According to HSE06, VMnLiO4 in Cmcm has a largest unsigned sphere-projected magnetic moment among manganese sites of 4.21 Bohr magnetons.
According to HSE06, NiK3Rb3Br8 in R-3m has a largest unsigned sphere-projected magnetic moment among nickel sites of 1.69 Bohr magnetons.
At the HSE06 level, Cs2PtO2 in I4/mmm shows a largest unsigned sphere-projected magnetic moment among platinum sites of 0.74 Bohr magnetons and a largest unsigned sphere-projected magnetic moment among oxygen sites of 0.44 Bohr magnetons.
According to HSE06, Rb2VI4Cl2 in C2/m has a largest unsigned sphere-projected magnetic moment among vanadium sites of 1.01 Bohr magnetons.
According to HSE06, Co2B2O5 in P-1 has a largest unsigned sphere-projected magnetic moment among cobalt sites of 2.63 Bohr magnetons.
According to HSE06, PtFe2Ba4O10 in Cmce has a largest unsigned sphere-projected magnetic moment among iron sites of 3.38 Bohr magnetons and a largest unsigned sphere-projected magnetic moment among oxygen sites of 0.10 Bohr magnetons.
According to HSE06, Ca5Co3Si4O16 in P-1 has a largest unsigned sphere-projected magnetic moment among cobalt sites of 2.65 Bohr magnetons.
According to HSE06, HgTlF6 in P-1 has a largest unsigned sphere-projected magnetic moment among mercury sites of 0.36 Bohr magnetons and a largest unsigned sphere-projected magnetic moment among fluorine sites of 0.16 Bohr magnetons.